{"formula": "Ba2Pt4CuGe3", "sg": "P-4m2", "xc": "r²SCAN", "ρλ along the worst axis [×10⁻¹⁶ Ω m²]": 30.8}